Formula; Space group; System; Functional; Result; expt.
Nb4VCrC2N4; Cm; +1.5% biaxial strain in the (100) plane; PET-OMAD-S (machine-learned potential); volume per atom 10.3 Å^3/atom; -
Sr₂GeSb₂; P2₁/c; -; r2SCAN+rVV10; centroid of the occupied Sb 5p PDOS (E_VBM = 0) -1.77 eV; -
CaIr4Ge2; P42/mnm; -; r2SCAN meta-GGA; "interband imaginary permittivity ε″ at 0.5 eV 27; interband imaginary permittivity ε″ at 0.75 eV 24; interband imaginary permittivity ε″ at 1 eV 22; interband imaginary permittivity ε″ at 1.25 eV 25; interband imaginary permittivity ε″ at 1.5 eV 24; interband imaginary permittivity ε″ at 2 eV 24"; -
Pt₂Ca₈Si; Cm; -; r2SCAN meta-GGA; "EFG tensor eigenvalue V_zz for Si 3.52 ×10²¹ V/m²; Si-site field-gradient asymmetry parameter 0.42"; -
ZnPt₃Sr₄; Pmm2; -; r2SCAN meta-GGA; "modulus of elasticity in shear 21.7 GPa; Young modulus 56.3 GPa; Poisson coefficient 0.29; crystallographic density D_x 7.55 g/cc; bulk modulus B 45.5 GPa; elastic anisotropy index Aᵁ 0.13"; -
MnMg₆S₈; Fm3̄m; -; r2SCAN meta-GGA; "EFG tensor eigenvalue V_zz for Mg 0.24 ×10²¹ V/m²; Mg-site field-gradient asymmetry parameter 0.42; abs(C_Q) for Mg 1.18 MHz; highest-frequency Mg NQR line 0.342 MHz; EFG tensor eigenvalue V_zz for Mn 0.00 ×10²¹ V/m²"; -
Zr₄PTe₄; C2/m; -; r2SCAN+rVV10; K_0 61 GPa; -
Ti3SiC2; P63/mmc; (0001) surface, ending in Ti over C; r2SCAN meta-GGA; work function 4.72 eV; Ti3SiC2 (P63/mmc): work function = 5.07 eV